Cs2PaSI5 [I4mm, tetragonal] by r2SCAN+rVV10 → average Bader charge of Cs 0.85 e, average Bader charge of Pa 2.16 e, average Bader charge of S -0.92 e, average Bader charge of I -0.59 e
Ba4RhAg [C2/c] by r2SCAN+rVV10 → formation enthalpy -0.18 eV per atom
(0001) Sr2NiRh3 surface [R-3m, rhombohedral] by r2SCAN (remark: on (0001), O next to Sr, H to Rh) → H2O dissociated-state energy with the fragments next to each other (r2SCAN meta-GGA) -1.93 eV
Ti3FeCo2 [P4/mmm, tetragonal] by PET-OMat-S (machine-learned potential) → atomic volume 13.1 Å3/atom
Sr4SnO6 [R-3c] by r2SCAN → effective hole mass parallel to the ab plane 7.7 m_e, c-axis hole mass mh,c 6.0 m_e
C11H16N6O6 [P-1, triclinic] by r2SCAN+rVV10 → minimum H–O interatomic distance 0.97 Å, minimum H–N interatomic distance 1.01 Å, minimum C–H interatomic distance 1.08 Å, minimum C–O interatomic distance 1.23 Å, minimum C–N interatomic distance 1.32 Å, C–C nearest-neighbor distance 1.39 Å
RbTe [P-62m, hexagonal] by HSE06 → lattice parameter along the a axis 10.05 Å, lattice constant c 6.658 Å, crystal density 3.648 g/cm^3, mean nearest-neighbor separation 3.258 Å, smallest first-neighbour distance of rubidium 3.697 Å, maximum first-shell bond length around rubidium 3.809 Å
lutetium orthoarsenate [I4_1/a, tetragonal] by vdW-DF2 → formation enthalpy -2.53 eV per atom
jacobsite (manganous ferrite) by r2SCAN+U and HSE06 → total (electronic + ionic) dielectric constant 16.5 [experimental value: static permittivity 9.3 (polycrystal, 298 K)]
cubic PbS(100) on antiferroelectric PbZrO3(001) by r2SCAN+rVV10 → interface separation energy 1.27 J m-2, smallest cross-interface atomic separation 2.62 Å, interface dipole 0.29 eV
PdTiO4 [I4_1md, tetragonal], N_O, Wyckoff 8b, (x, y, z) = (0, 0.31, 0.99) by HSE06 → (0/−1) defect level above the top of the valence band 2.15 eV, (0/−1) defect level below the bottom of the conduction band 0.01 eV
Ca2Rh4IrB4 [Fmmm, orthorhombic] by r2SCAN → ε2^inter(0.5 eV) 21, ε2^inter(0.75 eV) 17, ε2^inter(1 eV) 17, ε2^inter(1.25 eV) 23, ε2^inter(1.5 eV) 27, ε2^inter(2 eV) 20
Sr3WN4 [Pmn21] by r2SCAN → k²_max (thickness-shear mode) 30.4 %, highest e31,f under substrate clamping 1.55 C m⁻², energy harvesting figure of merit in the optimum orientation 19.5 GPa
In3Al4P7 [R3m, rhombohedral], uniaxially strained by +1.2% along [1-100] by HISS → computed energy band gap 2.21 eV
Li3BaSr2BiSb2 [Amm2, orthorhombic] by r2SCAN+rVV10 shifted to the HSE06 gap → computed E_onset − Eg 0.25 eV, direct absorption edge (α = 10 μm⁻¹) 2.22 eV, direct optical absorption coefficient α at λ = 589 nm 6.3 per μm, ideal solar cell efficiency η (thickness L = 0.5 μm, direct absorption) 25.9 %
HgMn4S2Te3 [R3m] by PBEsol (remark: not the ground state) → formation enthalpy -0.06 eV per atom